We ran r²SCAN+rVV10 on RbCdCl3 in Pnma and found that its constant-volume heat capacity at 50 K is 53.0 J/(mol K), its constant-volume heat capacity at 100 K is 92.5 J/(mol K), its constant-volume heat capacity at 200 K is 114.5 J/(mol K), its constant-volume heat capacity at 298 K is 120.0 J/(mol K), its constant-volume heat capacity at 600 K is 123.5 J/(mol K) and its constant-volume heat capacity at 1000 K is 124.5 J/(mol K).

We ran DFT-r2SCAN on Au2HfAl in P63/mmc and found that its E_above_hull is 54 meV atom⁻¹, its cohesive energy (E_coh) is 4.72 eV/atom, its total DOS at the Fermi energy is 0.44 per eV per atom, its γ_bare is 4.12 mJ/(mol K²), its calculated density is 13.67 g/cm³ and its DFT+SOC formation energy is -0.560 eV/atom.